DFT results

ordered Ni₂In₀.₅Ga₀.₅Zn (space group #47) by PET-OMat-S (machine-learned potential) → conventional cell volume (8 atoms) 104.2 Å³
cesium hexafluoromanganate(IV) (space group #225) by PBEsol → unit cell volume 702.1 Å³, number of formula units Z 4
Fe₆VSi₄ (space group #166) by PBE → unit cell volume (hexagonal axes) 385.8 Å³, number of formula units Z 3
titanium nitride (space group #194) by PBE → unit-cell volume 39.70 Å³, number of atoms in the cell 4
PtF2 (space group Pa-3) by r2SCAN → cell volume 156.6 Å³, number of formula units Z 4
Zr₂TiPtSe₈ (space group #10) by rev-vdW-DF2 → unit-cell volume 279.0 Å³, number of atoms in the cell 12
epsilon-tantalum nitride (space group #189) by PBEsol → volume of the unit cell (6 atoms) 67.44 Å³, volume per atom 11.24 Å³
tantalum hemicarbide (space group #140) by PET-MAD-S 1.6 (machine-learned potential) → unit cell volume (12 atoms) 154.7 Å³